Calculated properties

With r2SCAN meta-GGA, we obtain for BaGa3Ge (barium gallium germanide) [I4mm] a mean atomic volume of 23 Å³ per atom.

Calculations on GdIrZn4 intermetallic [F-43m] with r2SCAN meta-GGA yield a mean atomic volume of 15 Å³ per atom.

With r2SCAN meta-GGA, we obtain for LaAlGe2O7 [P21/c] an avg. Bader vol. (La) of 17.4 Å^3, an avg. Bader vol. (Al) of 3.5 Å^3, an avg. Bader vol. (Ge) of 7.7 Å^3 and an avg. Bader vol. (O) of 14.4 Å^3.

Calculations on KMgIrCl6 (potassium magnesium iridium chloride) [P312] with HSE06 hybrid DFT yield a calculated band-gap energy of 3.9 eV.

With r2SCAN with HSE06 band edges, we obtain for RhGa on a CdTe (110) substrate (remark: this method failed its lab check) an electron Schottky barrier of 0.20 eV and a hole Schottky barrier of 1.04 eV.

With r2SCAN meta-GGA, we obtain for RaTiO3 (radium titanium oxide) [Pm-3m] (remark: doubtful) an electron effective mass of 0.68 m_e.

With r2SCAN meta-GGA, we obtain for AuScO2 (gold scandium oxide) [P6_3/mmc] a formation energy of -2.4 eV per atom.

With r2SCAN shifted to the HSE06 gap, we obtain for Pr2Be2GeO7 [P-421m] a long-wavelength index of refraction of 1.86, an ε_inf of 3.44, a refractive index at 589 nm of 1.88, a static electronic birefringence of 0.033, a 589 nm birefringence of 0.035 and a V-number of 53.

Calculations on MgSe (100)/SiS2 (110) with r2SCAN+rVV10 yield a work of interfacial separation of 0.289 J/m2, a shortest interatomic distance across the interface of 2.87 angstrom and an interfacial dipole shift of 0.775 eV.

Calculations on Ti2Fe intermetallic [Cmcm] with r2SCAN meta-GGA (remark: metallic, and in good metals electrons carry most of the heat) yield a B/G of 1.58, a speed of sound (longitudinal) of 5.98 km/s, a transverse elastic wave velocity v_t of 3.51 km/s, an average acoustic velocity of 3.89 km/s, a θ_D of 476 K and a glass limit of κ_lat of 1.2 W/m-K.

Calculations on W3Al [Cmmm] with r2SCAN meta-GGA yield a CIELAB lightness L* of 80, a CIE a* of -3, a b* of 3 and a chroma C* of 4.

Calculations on the SrS (100)/cubic CdS (100) heterointerface, lattice match 2 with r2SCAN+rVV10 with HSE06 band edges yield a ΔE_v (SrS relative to CdS) of -0.0754 eV and a ΔE_c (SrS relative to CdS) of 1.23 eV.

With r2SCAN meta-GGA, we obtain for Y5Rh4Si10 (yttrium rhodium silicide) [P4/mbm] a formation energy of -0.9 eV per atom.

Calculations on Al on Ge's site in LiNbO3-type ZnGeO3 [R3c] (in the growth that favours it most) with r2SCAN with HSE06 band edges yield a formation energy at the VBM for charge state +1 of 1.75 eV, a formation energy at the VBM for charge state 0 of 1.68 eV and a formation energy at the VBM for charge state -1 of 2.42 eV.

With r2SCAN meta-GGA, we obtain for Y2Ni intermetallic [Pnma] a product of resistivity and electron mean free path along the least favourable axis of 31.7 ×10⁻¹⁶ Ω m².

Experimentally, Fe2TiO4 (spinel, Fd-3m) has a bulk modulus of 147 GPa. Calculations on inverse spinel iron orthotitanate [Imma] with BLYP yield a bulk modulus B_0 of 148 GPa.

With r2SCAN+rVV10, we obtain for Bi2Ru2O7 (110)/tetragonal GeO2 (100) (remark: this method failed a lab check: work of separation) a work of interfacial separation of 1.04 J/m2.

With r2SCAN meta-GGA, we obtain for thulium oxysulfide [P-3m1] an electron–LO-phonon coupling constant α_e of 1.69, a polaronic binding energy of a conduction electron of 101 meV, a polaronic electron mass of 0.91 m_e, a hole Fröhlich coupling constant of 2.34 and a binding energy of the hole polaron of 142 meV.

With r2SCAN meta-GGA, we obtain for K2PaTaO6 (potassium protactinium tantalum oxide) [P4mm] a m_e* in the ab plane of 27 m_e and an electron effective mass along the c axis of 18 m_e.

Calculations on PdAgZn4 intermetallic [F-43m] with r2SCAN meta-GGA yield a CIELAB lightness L* of 81, a CIE a* of -5, a b* of -2 and a chroma C* of 5.

Calculations on Ga_{Sn} in Nb2NiRuSn2 intermetallic [I-42d] with HSE06 hybrid DFT yield an acceptor ionization energy (0/1−) of 0.00 eV and an acceptor level (0/1−) below E_c of 0.57 eV.

Calculations on YPdGa2Al intermetallic [I-4m2] with r2SCAN meta-GGA yield a gallium 4p occupation number per atom of 2.4, a Ga 4p-band center vs. E_F (occupied states) of -2.92 eV, an aluminum 3p occupation number per atom of 2.1 and an Al 3p-band center vs. E_F (occupied states) of -3.66 eV.

With r2SCAN+rVV10, we obtain for C14H20O2 [P2_1/c] a formation energy of -0.2 eV per atom.

Calculations on CsNaTiSe3 (cesium sodium titanium selenide) [Cmcm] with r2SCAN+rVV10 shifted to the HSE06 gap yield a calculated absorption onset energy minus bandgap of 0.32 eV, a photon energy at which the direct absorption coefficient reaches 10 μm⁻¹ of 2.30 eV, an α at 589 nm (direct transitions only) of 0.29 per μm and an ideal solar conversion efficiency of a 0.5 micron thick PV cell without phonon-assisted absorption of 16.5 %.